Computed values

1. Fm-3m TiN(100) on R-3m RbHoSe2(10-14), fit 2: r2SCAN+rVV10 with HSE06 band edges (remark: this method failed a lab check: a barrier's change between two metals on one substrate; 4f levels left out) n-type Schottky barrier 0.669 eV, p-type Schottky barrier 1.89 eV
2. HfNb2TiC4 [P2/m]: r2SCAN+SOC near-Fermi-level density of states (DOS, window half-width ≈ 0.2 eV) 0.305 states/eV per atom
3. ZrReS4 [C2/m], sheet, 3 layers: r2SCAN+rVV10 electron work function 5.95 eV
4. tetragonal Ta2V2Si4As3P [I4mm]: r2SCAN meta-GGA calculated E_g 0.00 eV
5. rhombohedral silicon monotelluride [R3m]: HSE06+D3 calculated E_g 0.00 eV [observed: SiTe (amorphous): optical gap 1.24 eV (mobility edge to mobility edge transition, pump-probe reflectivity)]
6. orthorhombic Sc11Ga20MoO48 [F222]: r2SCAN meta-GGA (remark: the magnetic order is undecided) net spin moment 0.01 μB/atom
7. rhombohedral Li4Ta3NbO12 [R3], conduction electrons: HSE06 with spin–orbit coupling 300 K Seebeck coefficient when doped to 1e+18 carriers per cubic centimeter -704 uV/K, 300 K Seebeck coefficient when doped to 1e+19 carriers per cubic centimeter -506 uV/K, 300 K Seebeck coefficient when doped to 1e+20 carriers per cubic centimeter -311 uV/K, 300 K Seebeck coefficient when doped to 1e+21 carriers per cubic centimeter -132 uV/K
8. orthorhombic NiSe5 [Cmmm]: r2SCAN meta-GGA site-averaged Ni spin moment (incl. induced contributions) 0.59 μ_B